First-principles data

CrO4Sr (100) surface (I4_1/amd) by band alignment in G0W0 (on r2SCAN's bands) → surface ionization energy (G0W0) 8.69 eV, surface one-shot GW electron affinity at the most stable facet 3.71 eV
TaS2Br2 (P-1), (001) surface by band alignment in G0W0 (on r2SCAN's bands) → surface ionization energy (G0W0) 6.29 eV, surface G0W0 electron affinity 3.44 eV
Bi2ClO4Y (001) surface (P4/mmm) by band alignment in G0W0 (on r2SCAN's bands) → surface ionization energy (G0W0) 7.90 eV, surface one-shot GW electron affinity at the most stable facet 5.06 eV